We ran r²SCAN+U on trigonal Fe4BaNaO8 (P-31m, trigonal) and found that its enthalpy of formation is -1.81 eV per atom.
We ran PET-OMat-S (machine-learned potential) on tetragonal NbMo3N4 (P4/mmm, tetragonal) and found that its enthalpy of formation is -0.32 eV per atom.
We ran r²SCAN on cubic Pt2Y (Fd-3m, cubic) and found that its enthalpy of formation is -1.19 eV per atom.
When CsMoF4 (P4/mmm) is calculated with r²SCAN, the enthalpy of formation is -2.78 eV per atom.
When rhombohedral MgLa5 (R32, rhombohedral) is calculated with r²SCAN, the enthalpy of formation is -0.03 eV per atom.
When Sb2S3 (C2/m) is calculated with r²SCAN+rVV10, the enthalpy of formation is -0.25 eV per atom. Measurements on Sb2S3 (Pnma) find a formation enthalpy of -36 kcal/mol (298 K).
We ran r²SCAN on monoclinic Cu3LiSeS (P21, monoclinic) and found that its enthalpy of formation is -0.43 eV per atom.
We ran r²SCAN on ZrMoN2 (P-6m2) and found that its enthalpy of formation is -1.00 eV per atom.
When rhombohedral ScAgTe2 (R-3m, rhombohedral) is calculated with r²SCAN+rVV10, the enthalpy of formation is -0.86 eV per atom.
When tetragonal VFeK2F6 (I4/mmm, tetragonal) is calculated with r²SCAN+U, the enthalpy of formation is -2.93 eV per atom.
When tetragonal ZnNa2Br4 (I-42m, tetragonal) is calculated with r²SCAN+rVV10, the enthalpy of formation is -1.39 eV per atom.
When tetragonal BeLi6O4 (P42/nmc, tetragonal) is calculated with r²SCAN, the enthalpy of formation is -2.14 eV per atom.
We ran r²SCAN+rVV10 on chrisstanleyite (Pd3Ag2Se4) and found that its enthalpy of formation is -0.32 eV per atom.
When trigonal AlCuTi2 (P3m1, trigonal) is calculated with PBEsol, the enthalpy of formation is -0.10 eV per atom.
We ran r²SCAN on monoclinic InLiS2 (Pm, monoclinic) and found that its enthalpy of formation is -1.11 eV per atom.
When cubic BeOsCoV (F-43m, cubic) is calculated with r²SCAN, the enthalpy of formation is -0.29 eV per atom.
We ran r²SCAN on orthorhombic AlRbF4 (Cmcm, orthorhombic) and found that its enthalpy of formation is -3.63 eV per atom.
When orthorhombic NiGd2BaO5 (Immm, orthorhombic) is calculated with r²SCAN+U, the enthalpy of formation is -3.06 eV per atom.
We ran r²SCAN on orthorhombic BaB2O4 (Aea2, orthorhombic) and found that its enthalpy of formation is -2.88 eV per atom.
We ran r²SCAN on monoclinic Ga9Rh2 (Pc, monoclinic) and found that its enthalpy of formation is -0.34 eV per atom.
We ran PBE on Cs2SiTe3 (C2/m) (no spin) and found that its enthalpy of formation is -0.71 eV per atom.
When triclinic NbOCl3·H2O (P1, triclinic) is calculated with r²SCAN, the enthalpy of formation is -1.61 eV per atom.
When Re3C (P63/mmc) is calculated with r²SCAN, the enthalpy of formation is 0.14 eV per atom.
We ran LDA on hexagonal AlGaBP3 (P63mc, hexagonal) (remark: doubtful: it includes the strain energy of another functional's geometry) and found that its enthalpy of formation is 0.08 eV per atom.